- C22H18N4O4 (P-1): r2SCAN+rVV10 shifted to the HSE06 gap refractive index at 589 nm (at 23° from a) 1.63, refractive index at 589 nm (at 20° from b) 2.19, refractive index at 589 nm (at 28° from c) 2.25
- MoV3 (Fm-3m): HSE06 hybrid DFT calculated band gap 0.00 eV
- HgSeTe4Zn4 (I-4): PBEsol+D3(BJ) calculated band gap 0.63 eV
- anticotunnite Li2O: LC-ωPBE calculated band gap 13.23 eV; vs measured: Li2O (Fm-3m): band gap = 8.0 eV (single crystal)
- Fe3Mn2Ni3 (R3m): r2SCAN meta-GGA largest atomic moment 3.67 μB, magnetisation 2.29 T, size of the spin polarisation at Fermi level 68 %, lead of parallel spins over the best other order 50 meV per magnetic atom
- GaRh4Sc3 (R-3m), Ga-site Cd (CdGa), 1 out of 4: HSE06 hybrid DFT substitution energy 1.20 eV
- Br3CaK (Pnma): HSE06 hybrid DFT electronic permittivity 2.83, refractive index 1.68, birefringence 0.009, reflectance below the gap 0.065, electronic polarisability 14.7 Å³ per formula unit
- As3GaLa2Pd4 (P-4m2): r2SCAN meta-GGA field gradient Vzz (La) -4.30 ×10²¹ V/m², field gradient's asymmetry (La) 0.34, quadrupole coupling size (La) 21.4 MHz, highest NQR line (La) 4.54 MHz, field gradient Vzz (Ga) -7.65 ×10²¹ V/m², field gradient's asymmetry (Ga) 0.00